Simulation summary

## Zr2Ru5B2Sb [P4/mbm]
r²SCAN results
E_hull: 0.0 meV per atom
atomization energy per atom: 6.44 eV/atom
density of states at the Fermi energy: 0.31 per eV per atom
band-structure Sommerfeld coefficient γ_band: 7.3 mJ/(mol K²)
mass per unit volume: 9.93 g cm⁻³
E_form (SOC): -0.661 eV/atom

## PtRh₂Zn₃Zr₃ [P6̄2m, no. 189]
PBEsol+DMFT results
Sommerfeld coefficient γ: 16.047 mJ/(mol K²)